Calculated properties

[rVV10] Zr2NbReS8 [Imm2, No. 44], +1.5% uniaxial strain along [001]: density of electronic states g(E) within roughly 0.4 eV on either side of the Fermi level = 0.308 states/eV per atom, energy relative to the unstrained structure = 1.677 meV/atom, axial stress under uniaxial loading (tensile positive) = 1.799 GPa
[HSE06] Sc6O5 [C2/m, No. 12]: density of electronic states g(E) within roughly 0.4 eV on either side of the Fermi level = 0.380 states/eV per atom
[r2SCAN] Ti3Rh6SnGe2 [Immm, No. 71]: density of electronic states g(E) within roughly 0.4 eV on either side of the Fermi level = 0.488 states/eV per atom
[MGGAC] YMn2O6 [P-31m, No. 162]: density of electronic states g(E) within roughly 0.4 eV on either side of the Fermi level = 0.424 states/eV per atom, spin polarization near EF = 97.78 %, highest spin magnetic moment among all atomic sites = 2.666 μ_B